Q: What does r²SCAN+rVV10 give for W3MoSe4S4 (P3m1)?
A: The compression modulus is 56 GPa.

Task: estimate the PET-OMat-S (machine-learned potential) result for ordered Rb$_{2}$MgSn$_{0.5}$Si$_{0.5}$ (Amm2, orthorhombic).
Answer: compression modulus 12 GPa

Q: What does r²SCAN give for NdAlO$_{3}$ perovskite (R-3c, rhombohedral)?
A: The compression modulus is 207 GPa.

Q: What does r²SCAN+rVV10 give for Cs$_{2}$ZnSnS$_{4}$ (C2, monoclinic)?
A: The compression modulus is 17 GPa.

Task: estimate the HSE result for CoRh$_{2}$Au (I-4m2, tetragonal).
Answer: compression modulus 171 GPa

Task: estimate the r²SCAN result for Sc$_{2}$CoGa (P4/mmm, tetragonal).
Answer: compression modulus 93 GPa

Task: estimate the r²SCAN result for La$_{2}$Ta$_{3}$O$_{8}$S$_{2}$ (Pnnm, orthorhombic).
Answer: compression modulus 149 GPa

Task: estimate the r²SCAN result for ilmenite (FeTiO$_{3}$).
Answer: compression modulus 200 GPa
In the lab, it shows a bulk modulus of 170 GPa (ilmenite, 298 K).